## Cs₂Rb₂HgP₂ (space group R3̄m)
r2SCAN+rVV10 shifted to the HSE06 gap results
ordinary-ray index of refraction at a wavelength of 589 nm: 2.45
refractive index at 589 nm for light polarized along c: 3.29

## Rb₂S₃ (space group Cmc2₁)
r2SCAN+rVV10 results
ρ_calc: 3.01 g/cm³
energy relative to the most stable decomposition products: -42 meV atom⁻¹
cohesive energy per atom: 3.14 eV per atom
observed: density = 2.68 g/cm³

## Ca2ZrPt4Ga3 (space group P-4m2)
DFT (r2SCAN) results
elastic constant C11: 134 GPa
elastic constant C12: 103 GPa
elastic constant C13: 102 GPa
elastic constant C33: 196 GPa
elastic constant C44: 39.6 GPa
elastic constant C66: 53.9 GPa

## ordered W₀.₅Mo₀.₅Se₂ (space group Cmm2)
r2SCAN+rVV10 results
per cent change in a-axis length for a unit-cell volume change of 1 per cent: 0.08
relative change in lattice constant b (%) for a volume expansion of 1%: 0.79
percent expansion of the c axis for 1% volume expansion: 0.13